Compound  Space group  Theory  Result
Li2CaMgF6  P21  r²SCAN  total magnetic moment per formula unit 0.00 μB
RaLaCoIrO6  P1, no. 1  r2SCAN+U  net moment per formula unit 0.00 μB
Cs2LiCu5Se6  P4_2/nnm, no. 134  PBEsol  total spin moment 0.00 μB/formula unit
Y3Mg2H4  I4/mmm, no. 139  r²SCAN  net moment per formula unit 0.00 μB